DFT-PBEsol predicts that Sc3YAl8 (P3m1) has a minimum optical phonon frequency ω_min at the Γ point (imaginary modes negative) of 135.7 cm^-1, a phonon-limited basal-plane resistivity at 300 K of 23.82 uOhm cm, a c-axis ρe-ph at 300 K of 20.49 uOhm cm, an electron-phonon interaction constant lambda of 0.269 and an electronic MFP λe (T = 300 K) of 7.408 nm.
PET-MAD-S 1.6 (machine-learned potential) gives Ta4AlSi (I422) a minimum optical phonon frequency ω_min at the Γ point (imaginary modes negative) of 95.65 cm^-1.